DFT results

## LiEuMgF5 (Amm2)
DFT-r2SCAN results
volume of the unit cell: 182.4 Å³
number of formula units Z: 2